| Crystal | Symmetry | Method | Remark | Result |
|---|---|---|---|---|
| intermetallic SrCd3Al2 | P6/mmm | SevenNet-0 (machine-learned potential) | - | conventional cell volume (6 atoms) 145.3 Å³; volume per atom 24.21 Å³ |
| intermetallic Mg2Al7 | P-31m | r2SCAN | - | volume of the unit cell 155.5 Å³; number of atoms in the cell 9 |
| Al3 N2 P1 | P3m1 | PBEsol | - | unit cell volume (Z = 1) 79.06 Å³ |
| As4 Pb2 Si1 Sn1 | I-4 | PBEsol | - | unit-cell volume 420.8 Å³; number of formula units Z 2; volume per atom 26.30 Å³ |
| intermetallic MnFe2Co3 | P4/mmm | r2SCAN | - | unit cell volume 69.06 Å³; number of formula units Z 1 |
| yttrium iron cobalt boride (YFeCo3B) | P6/mmm | r2SCAN | - | unit-cell volume (12 atoms) 150.6 Å³ |
| molybdenum telluride (MoTe2) | P63/mmc | r2SCAN+rVV10 | - | volume of the conventional unit cell 323.6 Å³; number of atoms in the cell 12 |
| C4H10N2O2 | Pnma | SevenNet-l3i5+D3(BJ) (machine-learned potential) | - | unit-cell volume (72 atoms) 693.4 Å³ |
| yttrium platinum germanide (YPt3Ge) | P4mm | r2SCAN+rVV10 | - | cell volume V (Z = 1) 91.90 Å³ |
| ordered CsSn0.5Ge0.5 | P-42c | r2SCAN | - | cell volume V (64 atoms) 2890 Å³ |
| TiNiSi-type LaPtSn | - | r2SCAN | - | cell volume 290.0 Å³; number of atoms in the cell 12 |
| zincblende ZnS | F-43m | PBE+D3 | - | unit-cell volume (Z = 4) 155.8 Å³ |
| intermetallic Sc2IrCo | Fm-3m | PBEsol | - | unit cell volume (16 atoms) 248.0 Å³; volume per atom 15.50 Å³ |
| titanium tantalum silicide (Ti3TaSi2) | Cmmm | r2SCAN | - | unit cell volume 185.3 Å³; number of formula units Z 2; volume per atom 15.44 Å³ |
| strontium bismuth cobalt oxide (Sr2BiCoO6) | I4/m | r2SCAN+U | - | volume of the unit cell 263.6 Å³; number of formula units Z 2 |
| lithium zirconium tantalum nitride (Li2Zr2TaN5) | C2/m | r2SCAN | - | conventional cell volume 225.6 Å³; number of formula units Z 2 |
| Au8 Ge1 Sb4 Si1 Sn2 | C2/m | r2SCAN | - | conventional cell volume (32 atoms) 701.3 Å³ |
| YPd5Ga | P4/mmm | HSE06 | - | volume of the unit cell (7 atoms) 118.2 Å³ |
| ordered In0.5Ga0.5Se | P63mc | rVV10 | - | volume of the unit cell (8 atoms) 225.8 Å³; volume per atom 28.23 Å³ |
| HgZnS2 | R3m | r2SCAN0 | - | unit-cell volume (hexagonal axes) 538.7 Å³; number of atoms in the cell 24 |
| Al10 O19 Si2 | Pm | r2SCAN+rVV10 | - | unit cell volume 343.5 Å³; number of atoms in the cell 31 |
| lead hafnium tin oxide (Pb2HfSnO6) | I4mm | PBEsol | - | unit cell volume 278.1 Å³; number of formula units Z 2 |
| Ga1 Ge1 Li1 O4 | P4122 | r2SCAN | - | unit cell volume 266.8 Å³; number of atoms in the cell 28 |
| Hg1 Mn3 S1 Te3 | Amm2 | vdW-DF2 | not the ground state | cell volume V (Z = 2) 527.5 Å³ |